{"formula": "CsCl-type cobalt aluminide", "xc": "PBE0", "elastic stiffness c33 [GPa]": 266, "elastic stiffness c44 [GPa]": 147, "elastic stiffness c66 [GPa]": 147}
{"formula": "Li₄BH₁₀N₃", "sg": "I2₁3, #199", "xc": "r2SCAN meta-GGA", "energy above hull (E_hull) [meV per atom]": 5, "E_coh [eV/atom]": 3.30, "theoretical density [g/cm3]": 1.05}
{"formula": "ZrPO₄F", "sg": "C2/c, #15", "xc": "r2SCAN with HSE06 band edges", "p-type doping limit above the VBM [eV]": 1.66, "depth of the n-type pinning level below EC [eV]": 1.78}
{"formula": "Ca₂TeAt₂", "sg": "P3̄m1, #164", "xc": "r2SCAN+rVV10", "At-site Vzz [×10²¹ V/m²]": 4.00, "At quadrupolar asymmetry parameter ηQ": 0.00}
{"formula": "Zn₄MgS₄Te", "sg": "I4̄m2, #119", "xc": "DFT (PBEsol)", "formation energy [eV/atom]": -0.81}
{"formula": "calcite-type indium borate", "sg": "R3̄c, #167", "xc": "r2SCAN meta-GGA", "In c-axis RMS displacement at 298 K [Å]": 0.064, "square root of the mean-square displacement (MSD) of In along an axis normal to c at 298 K [Å]": 0.062, "B c-axis RMS displacement at 298 K [Å]": 0.076, "square root of the mean-square displacement (MSD) of B along an axis normal to c at 298 K [Å]": 0.064, "O c-axis RMS displacement at 298 K [Å]": 0.089, "square root of the mean-square displacement (MSD) of O along an axis normal to c at 298 K [Å]": 0.071}
{"formula": "AlMoTi₂", "sg": "P4/mmm, #123", "case": "V_Mo× center, 32-atom cell", "xc": "MS-B86bl", "density of states within about 0.4 eV of the Fermi energy [states/eV per atom]": 0.754}
{"formula": "KTeO₂Br", "sg": "P2₁/m, #11", "xc": "r2SCAN meta-GGA", "m*_DOS (electrons) [m_0]": 5.7, "effective DOS Nc (T = 300 K) [per cm³]": 3.5e+20, "CB1–CB2 separation [eV]": 0.59, "hole effective mass [m_0]": 2.2, "density-of-states mass md* for holes [m_0]": 5.3, "effective density of states in the valence band at 300 K [per cm³]": 3.1e+20}
{"formula": "Nb₄PdS₈", "sg": "P6₃/mmc, #194", "xc": "HSE06 hybrid DFT", "calculated VBM–CBM gap [eV]": 0.00}
{"formula": "InSbTe₃", "sg": "Pnma, #62", "case": "sheet, 1 layer", "xc": "rVV10", "energy of cleavage [J/m2]": 0.40}
{"formula": "SrPdCr2O8", "sg": "P-3", "xc": "r2SCAN meta-GGA", "Curie-Weiss temperature θCW [K]": 106}
{"formula": "ZrTlKBr₆", "sg": "P3̄1c, #163", "xc": "r2SCAN+rVV10", "average Bader charge of K [e]": 0.86, "average Bader charge of Tl [e]": 0.72, "average Bader charge of Zr [e]": 2.28, "average Bader charge of Br [e]": -0.64}
{"formula": "alpha-PtNa₂O₃", "case": "at 600 K", "xc": "r2SCAN meta-GGA", "cubic anharmonicity of the forces at classical thermal amplitudes as a percentage of the harmonic term": 23, "Γ_4ph as a percentage of Γ_total for heat-carrying phonons": 16, "percentage of lattice thermal conductivity from wave-like tunnelling": 11}
{"formula": "ScCaCCl", "sg": "P6₃mc, #186", "xc": "r2SCAN meta-GGA", "formation energy [eV/atom]": -1.15}
{"formula": "gallium selenide", "sg": "P6̄m2, #187", "case": "Cl_Se center, site 2g at 0 0 0.35, in the growth that favours it most", "xc": "r2SCAN+rVV10 with HSE06 band edges", "charge-state +1 formation energy (EF at the VB maximum) [eV]": 0.29, "charge-state 0 formation energy (EF at the VB maximum) [eV]": 1.41, "charge-state -1 formation energy (EF at the VB maximum) [eV]": 2.58}
{"formula": "AuPd₆Ni₂", "sg": "C2/m, #12", "xc": "r2SCAN meta-GGA", "Fermi-level density of states [per eV per atom]": 0.73}
{"formula": "TiZr₃Sr₄O₁₂", "sg": "P1̄, #2", "xc": "r2SCAN meta-GGA", "bulk modulus [GPa]": 165}
{"formula": "CsP₂AtO₈", "sg": "C2/m, #12", "xc": "r2SCAN meta-GGA", "bandgap (r2SCAN, SOC not included) [eV]": 3.63}
{"formula": "h-boron nitride", "sg": "P6₃/mmc, #194", "xc": "r2SCAN+rVV10", "vibrational free energy at 50 K [meV per atom]": 156, "vibrational free energy at 100 K [meV per atom]": 156, "vibrational free energy at 200 K [meV per atom]": 153, "vibrational free energy at 298 K [meV per atom]": 147, "vibrational free energy at 600 K [meV per atom]": 110, "vibrational free energy at 1000 K [meV per atom]": 18}
{"formula": "HgAu₂Li₂Hf", "sg": "Cm, #8", "xc": "r2SCAN meta-GGA", "density of states within about 0.4 eV of the Fermi energy [states/eV per atom]": 0.369}
{"formula": "Sc5InN6", "sg": "Pmmm", "xc": "AM05", "remark": "doubtful: it includes the strain energy of another functional's geometry", "formation energy [eV/atom]": -1.79}
{"formula": "(110)-oriented Pt₂FeW surface", "sg": "P4/mmm, #123", "case": "5.8 Å film", "xc": "DFT (PBEsol)", "surface formation energy [J/m2]": 2.89}
{"formula": "lanthanum diantimonide", "sg": "P4/nmm, #129", "xc": "PBEsol+SOC", "density of states within about 0.4 eV of the Fermi energy [states/eV per atom]": 0.702}
{"formula": "a-O₆₆.₆₇Zr₃₃.₃₃", "case": "Bi_Zr center, mean over sites, Fermi level at the valence band's top, against rhombohedral Bi and ω-Zr", "xc": "r2SCAN meta-GGA", "remark": "the same calculation in HSE06 failed its lab check; a learned potential made the glass", "formation energy in charge state +1 [eV]": 7.48, "formation energy in charge state 0 [eV]": 8.60, "formation energy in charge state -1 [eV]": 9.49, "formation energy in charge state -2 [eV]": 13.37}
{"formula": "NaGaTe2", "sg": "I4/mcm", "xc": "r2SCAN+rVV10", "Na-site Vzz [×10²¹ V/m²]": 0.28, "Na quadrupolar asymmetry parameter ηQ": 0.00, "magnitude of the Na quadrupole coupling constant [MHz]": 0.714, "frequency of the uppermost Na NQR line [MHz]": 0.357, "Ga-site Vzz [×10²¹ V/m²]": -0.83, "Ga quadrupolar asymmetry parameter ηQ": 0.00}
{"formula": "Rh₂Hf₃C₂", "sg": "I4/mmm, #139", "xc": "r2SCAN meta-GGA", "Fermi-level density of states [per eV per atom]": 0.19}
{"formula": "GaCoRuZr", "sg": "P4/nmm, #129", "xc": "DFT (PBEsol)", "theoretical density [g/cm3]": 9.376, "nearest-neighbor distance averaged over all atoms [Å]": 2.624}
{"formula": "MgNi2Pt9", "sg": "P4/mmm", "xc": "r2SCAN meta-GGA", "plasma frequency [eV]": 4.17, "r.m.s. Fermi speed [×10⁵ m/s]": 3.09, "figure of merit ρ0λ [×10⁻¹⁶ Ω m²]": 9.63, "minimum plasma energy ħω_p [eV]": 3.54, "maximum plasma energy ħω_p [eV]": 4.45, "figure of merit ρλ along the optimal transport axis [×10⁻¹⁶ Ω m²]": 8.43}
{"formula": "Tl₂Se₃O₉", "sg": "P2₁/c, #14", "xc": "r2SCAN meta-GGA", "bandgap (r2SCAN, SOC not included) [eV]": 2.81}
{"formula": "Al₂SrTe₂Se₂", "sg": "Cccm, #66", "xc": "r2SCAN+rVV10", "DOS-weighted average of E − E_VBM over occupied Se 4p states [eV]": -2.20}
{"formula": "Sc₅SiTe₅", "sg": "C2/m, #12", "xc": "the Boltzmann equation for a metal (on r2SCAN's electron-phonon coupling, with PBEsol's spin-orbit correction)", "electron λ_mfp (300 K, r2SCAN, any SOC correction applied) [nm]": 10.0, "intrinsic (phonon-limited) resistivity ρe-ph at T = 300 K (r²SCAN plus SOC correction, if any) [μΩ·cm]": 38.49, "r2SCAN square-wire resistivity ρ (w = 8 nm, T = 300 K, any SOC correction included) [μΩ·cm]": 55.7, "electron momentum relaxation time at 300 K (Drude model) [fs]": 20.3, "ρ_max/ρ_min over directions (r2SCAN, SOC-corrected where applicable)": 1.24, "phonon-limited resistivity at 300 K along the most conductive direction (r2SCAN, with any spin-orbit correction) [μΩ·cm]": 34.52}
{"formula": "Rh₉VTa₂", "sg": "P4/mmm, #123", "xc": "r2SCAN meta-GGA", "density of states at the Fermi level with spin-orbit coupling [per eV per atom]": 0.48, "cohesive energy with SOC [eV/atom]": 6.15}